Simulation summary

- TiVO4 (space group P-421m): PET-OMat-S (machine-learned potential) unit-cell volume (Z = 2) 125.9 Å³
- Rh5Cd2SiB2 (space group Pmmm): r²SCAN unit-cell volume 131.6 Å³, number of formula units Z 1
- cubic ZrW2O8 (space group P213): r²SCANh unit-cell volume (Z = 4) 776.2 Å³
- CaPdBN (space group P4/nmm): r²SCAN unit-cell volume 107.8 Å³, number of atoms in the cell 8
- LiNiVF7 (space group C2): r²SCAN+U unit-cell volume (40 atoms) 440.0 Å³
- Mn2FeF8 (space group I-42m): r²SCAN+U unit-cell volume (22 atoms) 247.3 Å³
- ordered MgTe0.25Se0.75 (space group Pm-3m): r²SCAN unit-cell volume 176.3 Å³, number of atoms in the cell 8
- Ti3C2As (space group P63/mmc): HSE06 unit-cell volume (Z = 2) 143.7 Å³
- CdHf2Mo (space group P4/mmm): r²SCAN (remark: doubtful) unit-cell volume (Z = 1) 79.00 Å³, volume per atom 19.75 Å³
- ScAuIn (space group P-62m): r²SCAN unit-cell volume 183.6 Å³, number of formula units Z 3
- Li4In (space group C2/m): r²SCAN unit-cell volume 370.0 Å³, number of atoms in the cell 20
- ordered Sc0.25In0.75N (space group Pm-3m): MS2 unit-cell volume (8 atoms) 98.64 Å³, volume per atom 12.33 Å³
- Pb2Cd2S3Se (space group P3m1): PET-OMat-S (machine-learned potential) unit-cell volume 254.3 Å³, number of formula units Z 1
- MgHg2CdSe4 (space group I-42m): r²SCAN+rVV10 unit-cell volume 448.8 Å³, number of formula units Z 2, volume per atom 28.05 Å³
- RuSi4P4 (space group P21): r²SCAN unit-cell volume (Z = 2) 304.2 Å³, volume per atom 16.90 Å³
- Ti2O2N (space group C2/m): PBEsol unit-cell volume (20 atoms) 208.6 Å³, volume per atom 10.43 Å³